Computed values

Q: What does DFT-HSE06 give for Y3Ga5O12 (Ia-3d)?
A: The electronic permittivity is 3.66, the refractive index is 1.91, the birefringence is 0.000, the reflectance below the gap is 0.098 and the electronic polarisability is 26.0 Å³ per formula unit.
As measured, it has an electronic permittivity of 3.72 (garnet) and a refractive index of 1.93 (single crystal, at 633 nm).

Q: What does DFT-PBEsol give for CuLaMg (#129)?
A: The elastic constant C33 is 60.09 GPa, the elastic constant C44 is 18.33 GPa, the Drude plasma energy (mean over directions) is 3.691 eV, the Drude plasma energy (in the basal plane) is 4.195 eV, the Drude plasma energy (along c) is 2.383 eV and the resistivity times mean free path, ρλ (mean over directions) is 15.00 10⁻¹⁶ Ω m².